Computed values

Ag2CdSiTe4 (I-42m, #121); r²SCAN+rVV10; theoretical density 5.81 g/cm^3; E_hull (compound itself excluded from the hull) 13 meV atom⁻¹; energy of cohesion 2.99 eV/atom
SrGa4O7 (C2/c, #15), holes; HSE06 + spin-orbit coupling; Seebeck coefficient (1e+18 cm⁻³ doping, 900 K) 738 μV/K; Seebeck coefficient (1e+19 cm⁻³ doping, 900 K) 539 μV/K; Seebeck coefficient (1e+20 cm⁻³ doping, 900 K) 340 μV/K; Seebeck coefficient (1e+21 cm⁻³ doping, 900 K) 130 μV/K
TmAgSe2 (P212121); DFT (r2SCAN); electric field gradient Vzz at Ag 6.66 ×10²¹ V/m²; asymmetry parameter of the electric field gradient at Ag 0.19
NpI2F (R3m, #160); r²SCAN+rVV10; atomic volume 30.2 Å^3/atom
Sc2Si9B36C (Cm); DFT (r2SCAN); calculated band gap Eg 0.82 eV
DyYO2(CN2) (P3m1); DFT (r2SCAN); ΔE(VB1–VB2) 0.00 eV
C5H8N2O (P-1, #2); r²SCAN+rVV10; Pugh's ratio B/G 1.49; longitudinal wave velocity 4.40 km/s; vt 2.61 km/s; average speed of sound 2.89 km/s; Debye characteristic temperature 421 K; amorphous limit of the lattice thermal conductivity 1.3 W m-1 K-1
Li2VF5 (C2/c); r²SCAN+U; second-order elastic constant C44 31.0 GPa; second-order elastic constant C55 33.4 GPa; second-order elastic constant C66 27.1 GPa; second-order elastic constant C15 5.2 GPa; second-order elastic constant C25 4.2 GPa; second-order elastic constant C35 -14.6 GPa